compound; symmetry; functional; result
BAlAsSb; P3m1; DFT-PBEsol; "conventional cell volume 81.56 Å³; number of formula units Z 1"
YAl3N4; I4/mmm; DFT (LDA); "conventional cell volume (16 atoms) 160.1 Å³; volume per atom 10.00 Å³"
Y4NbN5; I4; DFT-r2SCAN; "conventional cell volume (20 atoms) 273.4 Å³; volume per atom 13.67 Å³"
Ti2N2O; I4/mmm; TM; "conventional cell volume (Z = 2) 142.9 Å³; volume per atom 14.29 Å³"
GdMn2AlAs; I4mm; DFT-PBEsol; "conventional cell volume (Z = 2) 164.4 Å³; volume per atom 16.44 Å³"
GeSi3; P-4m2; PET-OMAD-S (machine-learned potential); conventional cell volume (4 atoms) 82.39 Å³
Pd7Cu; Fm-3m; OFR2; conventional cell volume (32 atoms) 456.6 Å³
Hg3Ge3Si5O17; P1; DFT-r2SCAN; "conventional cell volume 476.0 Å³; number of formula units Z 1; volume per atom 17.00 Å³"
Mg4CdO5; C2/m; SG4; "conventional cell volume 202.7 Å³; number of atoms in the cell 20"
In4LiI5; R-3m; r2SCAN+SOC; "conventional cell volume (hexagonal axes, Z = 3) 1179 Å³; volume per atom 39.29 Å³"
CsNaRu3As3; P4mm; r2SCAN+rVV10; conventional cell volume (16 atoms) 356.0 Å³
TiNb11; Cmmm; DFT-HSE06; conventional cell volume (Z = 2) 426.4 Å³
MgCuAl2GeAs3S2; C222; DFT-r2SCAN; "conventional cell volume 863.6 Å³; number of formula units Z 4; volume per atom 21.59 Å³"
Rb2ZnGeSe4; I-4; DFT-r2SCAN; "conventional cell volume 485.8 Å³; number of atoms in the cell 16; volume per atom 30.36 Å³"
Sr2Y2Cu5Si; R3m; DFT-r2SCAN; "conventional cell volume (hexagonal axes) 694.8 Å³; number of atoms in the cell 30"
beta-pyrochlore KOs2O6; -; LAK; "conventional cell volume 1049 Å³; number of atoms in the cell 72"